Simulation summary

Q: What does N12 give for monoclinic Sb₈SeS₅Te₆ [#8] (remark: doubtful: it includes the strain energy of another functional's geometry)?
A: The ΔHf is -0.09 eV atom⁻¹.

Q: What does r2SCAN+U+rVV10 give for triclinic RbNa₂MnCl₆ [#1]?
A: The ΔHf is -1.75 eV atom⁻¹.

Q: What does rev-vdW-DF2 give for monoclinic HfTaSe₄ [#12]?
A: The ΔHf is -1.05 eV atom⁻¹.

Task: estimate the WC result for rhombohedral CsRb₂TlCl₆ [#146].
Answer: ΔHf -1.75 eV atom⁻¹

Task: estimate the r2SCAN+rVV10 result for cubic RhAsS [#198].
Answer: ΔHf -0.76 eV atom⁻¹

Task: estimate the r2SCAN result for orthorhombic RbPuRuO₆ [#74].
Answer: ΔHf -1.95 eV atom⁻¹

Task: estimate the r2SCAN result for monoclinic U₂NpHfN₄ [#10].
Answer: ΔHf -1.65 eV atom⁻¹

Task: estimate the HSE06 result for tetragonal BaGa₃Cd [#107].
Answer: ΔHf -0.40 eV atom⁻¹

Q: What does r2SCAN+rVV10 give for monoclinic CsAuSe₃ [#15]?
A: The ΔHf is -0.56 eV atom⁻¹.

Q: What does r2SCAN+rVV10 give for orthorhombic LiTl₂Cl₃ [#62]?
A: The ΔHf is -1.49 eV atom⁻¹.

Task: estimate the r2SCAN+U result for monoclinic Ac₂ScCrO₆ [#14].
Answer: ΔHf -3.56 eV atom⁻¹

Q: What does r2SCAN give for orthorhombic TmFe₄Si₂ [#58]?
A: The ΔHf is -0.41 eV atom⁻¹.

Task: estimate the OFR2 result for spinel tritin tetranitride [#227].
Answer: ΔHf 0.04 eV atom⁻¹

Task: estimate the r2SCAN result for tetragonal Mg₂Pd₆B [#123].
Answer: ΔHf -0.53 eV atom⁻¹

Q: What does PET-OMat-S+D3(BJ) (machine-learned potential) give for orthorhombic Cu₂MnSiSe₂Te₂ [#42]?
A: The ΔHf is -0.16 eV atom⁻¹.

Task: estimate the r2SCAN result for orthorhombic NH₄CaCl₃ [#26].
Answer: ΔHf -1.36 eV atom⁻¹

Q: What does PBEsol give for hexagonal IrRu₃ [#194]?
A: The ΔHf is -0.06 eV atom⁻¹.

Q: What does r2SCAN give for Zr2FeGa8 [P4/mmm]?
A: The ΔHf is -0.39 eV atom⁻¹.

Q: What does r2SCAN give for orthorhombic Eu₂Ni₂Si [#71]?
A: The ΔHf is -0.42 eV atom⁻¹.

Task: estimate the r2SCAN result for monoclinic AgCu₂In₅ [#8].
Answer: ΔHf 0.05 eV atom⁻¹

Q: What does LDA give for UAl3 [Pm-3m]?
A: The ΔHf is -0.02 eV atom⁻¹.
In the lab, UAl3 (Pm-3m) shows a formation enthalpy of -114.3 kJ/mol.

Q: What does r2SCAN give for monoclinic Sr₃IrIn₃ [#12]?
A: The ΔHf is -0.50 eV atom⁻¹.

Task: estimate the r2SCAN result for tetragonal Pd₅CuAu₄ [#123].
Answer: ΔHf -0.10 eV atom⁻¹

Q: What does r2SCAN give for tetragonal K₂PtO₄ [#139]?
A: The ΔHf is -0.89 eV atom⁻¹.